{"compound": "BiO8Se2V", "space_group": "P2_1/c, No. 14", "method": "GGA-PBEsol", "formation energy [eV/atom]": -1.4}
{"compound": "Al2BPd6", "space_group": "Fm-3m, No. 225", "method": "r²SCAN", "formation energy [eV/atom]": -0.6}
{"compound": "Cr2NiTe4", "space_group": "Fd-3m, No. 227", "method": "r²SCAN", "formation energy [eV/atom]": -0.4}
{"compound": "orthorhombic barium metasilicate", "observed": "formation enthalpy -1623.6 kJ/mol, or -3.3655 eV/atom (298 K)", "method": "r²SCAN", "formation energy [eV/atom]": -3.2}